Simulation summary

Formula; Space group; Theory; Remark; Result
Hf2NbMn; P4/mmm; r²SCAN; -; mean Mn spin moment together with the spin it induces in its surroundings 3.29 μB
C6H14Mn2N2O10P2; P21/c; r²SCAN+rVV10; -; mean Mn spin moment together with the spin it induces in its surroundings 5 μB
SrEu2I6; P-31m; r²SCAN+U; -; mean Eu spin moment together with the spin it induces in its surroundings 6.96 μB
EuCdSn; P63mc; r²SCAN+U; -; mean Eu spin moment together with the spin it induces in its surroundings 7.01 μB
FeSe3O9; Cc; r²SCAN+U; -; mean Fe spin moment together with the spin it induces in its surroundings 4 μB
Gd2ReO5; P4/n; r²SCAN; -; mean Gd spin moment together with the spin it induces in its surroundings 7 μB
BaCo2N2; I4/mcm; r²SCAN; With all its spins parallel, the crystal lies 1.4 meV per spin above this order in r2SCAN, which is far less than in the model. So its spins don't follow the model, and none of these values can be relied on; mean Co spin moment together with the spin it induces in its surroundings 0.37 μB
Nd3IrO7; Pm; r²SCAN; -; mean Ir spin moment together with the spin it induces in its surroundings 2 μB
Ba2LaRuO6; C2/m; r²SCAN; -; mean Ru spin moment together with the spin it induces in its surroundings 2.92 μB
Ra2CrTaO6; Fm-3m; r²SCAN+U; -; mean Cr spin moment together with the spin it induces in its surroundings 3 μB
ZrFeCoGe2; I-4m2; r²SCAN; -; "mean Fe spin moment together with the spin it induces in its surroundings 2.85 μB; mean Co spin moment together with the spin it induces in its surroundings 1.31 μB"
Ta2VPt; Ama2; r²SCAN; -; mean V spin moment together with the spin it induces in its surroundings 0.99 μB
K2FeF5; Pnma; r²SCAN+U; -; mean Fe spin moment together with the spin it induces in its surroundings 5 μB
NiGeTaO6; P42nm; r²SCAN; -; mean Ni spin moment together with the spin it induces in its surroundings 1 μB
SrZnCr(PO4)2; P-1; r²SCAN+U; -; mean Cr spin moment together with the spin it induces in its surroundings 4 μB
CrSnSbO6; P-31c; r²SCAN+U; -; mean Cr spin moment together with the spin it induces in its surroundings 3 μB
BiPtCr2O8; Cmmm; r²SCAN; -; mean Cr spin moment together with the spin it induces in its surroundings 2.5 μB
C12H8Cl2FeN4; P21/c; r²SCAN+rVV10; -; mean Fe spin moment together with the spin it induces in its surroundings 4 μB
NaFeS2; C2/m; r²SCAN; -; mean Fe spin moment together with the spin it induces in its surroundings 4.03 μB
Na2NiPdF8; Cmmm; r²SCAN+U; -; mean Ni spin moment together with the spin it induces in its surroundings 2 μB
KCaCoCl5; C2/c; r²SCAN+U+rVV10; -; mean Co spin moment together with the spin it induces in its surroundings 3 μB